DFT results

Within r²SCAN, ScYLa2O6 (No. 14) is found to have a heat capacity at 50 K and constant volume of 38 J/(mol K), a heat capacity at 100 K and constant volume of 95 J/(mol K), a heat capacity at 200 K and constant volume of 172 J/(mol K), a heat capacity at 298 K and constant volume of 207 J/(mol K), a heat capacity at 600 K and constant volume of 237 J/(mol K) and a heat capacity at 1000 K and constant volume of 245 J/(mol K).
KN5 (potassium pentazolate) (No. 62) was studied in r²SCAN, where its heat capacity at 50 K and constant volume equals 37.8 J/(mol K), its heat capacity at 100 K and constant volume equals 61.2 J/(mol K), its heat capacity at 200 K and constant volume equals 74.4 J/(mol K), its heat capacity at 298 K and constant volume equals 86.4 J/(mol K), its heat capacity at 600 K and constant volume equals 118.8 J/(mol K) and its heat capacity at 1000 K and constant volume equals 136.2 J/(mol K).
Within r²SCAN, SnBi2CaO8 (No. 65) is found to have a heat capacity at 50 K and constant volume of 42 J/(mol K), a heat capacity at 100 K and constant volume of 104 J/(mol K), a heat capacity at 200 K and constant volume of 191 J/(mol K), a heat capacity at 298 K and constant volume of 235 J/(mol K), a heat capacity at 600 K and constant volume of 280 J/(mol K) and a heat capacity at 1000 K and constant volume of 292 J/(mol K).
MnMgCa3O6 (No. 167) was studied in r2SCAN+U, where its heat capacity at 50 K and constant volume equals 16 J/(mol K), its heat capacity at 100 K and constant volume equals 76 J/(mol K), its heat capacity at 200 K and constant volume equals 168 J/(mol K), its heat capacity at 298 K and constant volume equals 214 J/(mol K), its heat capacity at 600 K and constant volume equals 256 J/(mol K) and its heat capacity at 1000 K and constant volume equals 267 J/(mol K).
Within r2SCAN+rVV10, ordered In0.25Ga0.75Sb (No. 215) is found to have a heat capacity at 50 K and constant volume of 19.4 J/(mol K), a heat capacity at 100 K and constant volume of 35.2 J/(mol K), a heat capacity at 200 K and constant volume of 45.2 J/(mol K), a heat capacity at 298 K and constant volume of 47.6 J/(mol K), a heat capacity at 600 K and constant volume of 49.4 J/(mol K) and a heat capacity at 1000 K and constant volume of 49.6 J/(mol K).
Within r2SCAN+U, Ba2CrTaO6 (Fm-3m) is found to have a heat capacity at 50 K and constant volume of 32 J/(mol K), a heat capacity at 100 K and constant volume of 87 J/(mol K), a heat capacity at 200 K and constant volume of 163 J/(mol K), a heat capacity at 298 K and constant volume of 200 J/(mol K), a heat capacity at 600 K and constant volume of 234 J/(mol K) and a heat capacity at 1000 K and constant volume of 244 J/(mol K).
Within r2SCAN+U+rVV10, MnCo3O8 (No. 166) is found to have a heat capacity at 50 K and constant volume of 16 J/(mol K), a heat capacity at 100 K and constant volume of 49 J/(mol K), a heat capacity at 200 K and constant volume of 139 J/(mol K), a heat capacity at 298 K and constant volume of 202 J/(mol K), a heat capacity at 600 K and constant volume of 269 J/(mol K) and a heat capacity at 1000 K and constant volume of 288 J/(mol K).
RuBa3NaO6 (No. 167) was studied in r²SCAN, where its heat capacity at 50 K and constant volume equals 52 J/(mol K), its heat capacity at 100 K and constant volume equals 119 J/(mol K), its heat capacity at 200 K and constant volume equals 199 J/(mol K), its heat capacity at 298 K and constant volume equals 233 J/(mol K), its heat capacity at 600 K and constant volume equals 263 J/(mol K) and its heat capacity at 1000 K and constant volume equals 270 J/(mol K).
BaTe2 (I4/mcm) was studied in r2SCAN+rVV10, where its heat capacity at 50 K and constant volume equals 46.8 J/(mol K), its heat capacity at 100 K and constant volume equals 64.8 J/(mol K), its heat capacity at 200 K and constant volume equals 72.0 J/(mol K), its heat capacity at 298 K and constant volume equals 73.5 J/(mol K), its heat capacity at 600 K and constant volume equals 74.4 J/(mol K) and its heat capacity at 1000 K and constant volume equals 74.7 J/(mol K).
MoP2 (molybdenum diphosphide) (No. 36) was studied in r²SCAN, where its heat capacity at 50 K and constant volume equals 4.5 J/(mol K), its heat capacity at 100 K and constant volume equals 23.1 J/(mol K), its heat capacity at 200 K and constant volume equals 51.0 J/(mol K), its heat capacity at 298 K and constant volume equals 62.1 J/(mol K), its heat capacity at 600 K and constant volume equals 71.4 J/(mol K) and its heat capacity at 1000 K and constant volume equals 73.5 J/(mol K).
BeKP3O9 (No. 19) was studied in r²SCAN, where its heat capacity at 50 K and constant volume equals 42 J/(mol K), its heat capacity at 100 K and constant volume equals 91 J/(mol K), its heat capacity at 200 K and constant volume equals 164 J/(mol K), its heat capacity at 298 K and constant volume equals 214 J/(mol K), its heat capacity at 600 K and constant volume equals 293 J/(mol K) and its heat capacity at 1000 K and constant volume equals 325 J/(mol K).
Within r²SCAN, barium chloroarsenate apatite (Ba5(AsO4)3Cl) is found to have a heat capacity at 50 K and constant volume of 130 J/(mol K), a heat capacity at 100 K and constant volume of 248 J/(mol K), a heat capacity at 200 K and constant volume of 359 J/(mol K), a heat capacity at 298 K and constant volume of 418 J/(mol K), a heat capacity at 600 K and constant volume of 487 J/(mol K) and a heat capacity at 1000 K and constant volume of 510 J/(mol K).
ordered AgTe0.5S1.5 (No. 9) was studied in r²SCAN, where its heat capacity at 50 K and constant volume equals 32.4 J/(mol K), its heat capacity at 100 K and constant volume equals 50.7 J/(mol K), its heat capacity at 200 K and constant volume equals 65.7 J/(mol K), its heat capacity at 298 K and constant volume equals 70.2 J/(mol K), its heat capacity at 600 K and constant volume equals 73.5 J/(mol K) and its heat capacity at 1000 K and constant volume equals 74.4 J/(mol K).
BiSr3O6 (No. 148) was studied in r²SCAN, where its heat capacity at 50 K and constant volume equals 50 J/(mol K), its heat capacity at 100 K and constant volume equals 115 J/(mol K), its heat capacity at 200 K and constant volume equals 187 J/(mol K), its heat capacity at 298 K and constant volume equals 216 J/(mol K), its heat capacity at 600 K and constant volume equals 240 J/(mol K) and its heat capacity at 1000 K and constant volume equals 246 J/(mol K).
YAgSeS (P21) was studied in r²SCAN, where its heat capacity at 50 K and constant volume equals 38.8 J/(mol K), its heat capacity at 100 K and constant volume equals 70.0 J/(mol K), its heat capacity at 200 K and constant volume equals 90.0 J/(mol K), its heat capacity at 298 K and constant volume equals 95.2 J/(mol K), its heat capacity at 600 K and constant volume equals 98.4 J/(mol K) and its heat capacity at 1000 K and constant volume equals 99.2 J/(mol K).
Within r²SCAN, Al2CaSi2 (No. 164) is found to have a heat capacity at 50 K and constant volume of 16.0 J/(mol K), a heat capacity at 100 K and constant volume of 53.5 J/(mol K), a heat capacity at 200 K and constant volume of 95.0 J/(mol K), a heat capacity at 298 K and constant volume of 109.5 J/(mol K), a heat capacity at 600 K and constant volume of 120.5 J/(mol K) and a heat capacity at 1000 K and constant volume of 123.0 J/(mol K).